r2SCAN meta-GGA predicts that Nb3V3Rh2 [R32] has an enthalpy of formation of -0.30 eV per atom.
HSE06 hybrid DFT predicts that a cubic ZnSe(110)/cubic InP(110) junction (remark: this method missed its lab check) has a ΔEc (ZnSe relative to InP) of 0.45 eV.
r2SCAN meta-GGA gives RhPdAl4 [C2/m] a λ_dip (reflectance) of 520 nm and a reflectance at the dip of 47 %.
r2SCAN+rVV10 gives Pm-3m LaSn3(111) on I-42d MgGeP2(100) (remark: this method failed a lab check: work of separation) a work of interfacial separation of 1.10 J/m2.
r2SCAN and r2SCAN+rVV10 predicts that BaSb2S4 [P21/c] has a static k value of 29.6.
r2SCAN meta-GGA gives LaZn2Ga [Amm2] a modulus of rigidity of 40.9 GPa, a Young's modulus of elasticity of 102 GPa, a negative ratio of transverse to axial strain of 0.25, a ρ of 6.92 g/cm^3, a hydrostatic bulk modulus of 67.9 GPa and a universal elastic anisotropy index of 0.28.
PBEsol+DMFT at 600 K with a fixed double counting gives Pd5Te7 [C2/m] a spectral weight on magnetic ions normalised to the total at the poorer edge of the DMFT energy gap, assigned 0 if there is no gap or a broad band sets it of 0.00 %.
r2SCAN meta-GGA predicts that FeNiRuAl [F-43m] has an unscreened Drude plasma frequency ħω_p of 4.79 eV, a lowest plasmon frequency of 18.94 eV, a solar absorptance αs (opaque) of 44 %, a luminous transmittance T_lum for a 10 nm thin film of 16 % and a mean imaginary part of the interband dielectric function from 800 to 2500 nm of 18.